Calculated properties

crystal; symmetry; system; functional; remark; result; expt.
rhombohedral Bi2Te3; R-3m; -; hybrid DFT (HSE06); -; "computed least direct gap 0.86 eV; computed band gap with spin-orbit coupling 0.09 eV; computed least direct gap with spin-orbit coupling 0.19 eV"; smallest direct gap = 0.18 eV, band gap = 0.14 eV (298 K, indirect)
ScPd4Zn3; R-3m; -; DFT (r2SCAN); -; "interband ε2 (0.5 eV) 58; interband ε2 (0.75 eV) 23; interband ε2 (1 eV) 14; interband ε2 (1.25 eV) 11; interband ε2 (1.5 eV) 12; interband ε2 (2 eV) 14"; -
Rb2AgNiF6; Fm-3m; -; BLYP; -; "density of states within about 0.2 eV of the Fermi level 0.162 states/eV per atom; spin polarisation near the Fermi level 99.41 %; largest spin moment on one atom 1.086 μB"; -
Pb2CoPoO6; P-1; -; r2SCAN+U; -; formation energy -1.1 eV/atom; -
In5As3Se3; Pmm2; -; GW (G₀W₀@r2SCAN); -; computed band gap 1.0 eV; -
CsRbSe; P4/nmm; -; DFT (PBEsol); -; "lowest optical phonon at the zone centre (negative if imaginary) 31.65 cm⁻¹; mean electronic relative permittivity 3.968; long-wavelength refractive index (mean over directions) 1.992"; -
La2CuInSe5; Cmc21; -; DFT (r2SCAN); -; "elastic constant (C44) 23.6 GPa; elastic constant (C55) 29.4 GPa; elastic constant (C66) 31.0 GPa"; -
Zr6CN; P-31c; -; DFT (r2SCAN); -; resistivity times mean free path along worst axis 21.7 ×10⁻¹⁶ Ω m²; -
Cs2GeSe4; C2/m; calculated at 300 K; r2SCAN+rVV10; -; "lattice thermal conductivity (a) 0.45 W/(m K); lattice thermal conductivity (b) 0.57 W/(m K); lattice thermal conductivity (c) 0.42 W/(m K)"; -
K3Cr2VSe6; C2/m; -; DFT (r2SCAN); -; computed least direct gap 0.45 eV; -
MnSiON; Pca21; -; DFT (r2SCAN); -; "plasma frequency 0.47 eV; rms Fermi velocity 1.88 ×10⁵ m/s; resistivity times mean free path 446 ×10⁻¹⁶ Ω m²; lowest plasma frequency 0.36 eV; highest plasma frequency 0.61 eV; resistivity times mean free path along best axis 292 ×10⁻¹⁶ Ω m²"; -
SrAg2PbCl6; R-3; -; SCAN+rVV10; -; volume 28 Å³/atom; -
In2GaPAs2; P3m1; -; PBEsol0; -; computed band gap 1.1 eV; -
C5H9Cl5MoNO2; P21; -; r2SCAN+rVV10; -; "other spins edge below the valence band top 1.33 eV; other spins edge above the conduction band bottom 0.29 eV"; -
ScZrAl2; Pmmm; -; DFT (r2SCAN); -; "log moment slope with log volume 2.95; hydrostatic bulk modulus 92.2 GPa"; -
Ti2Pt2NiCuAl2; P-4m2; -; DFT-LDA; doubtful: it includes the strain energy of another functional's geometry; formation energy -0.8 eV/atom; -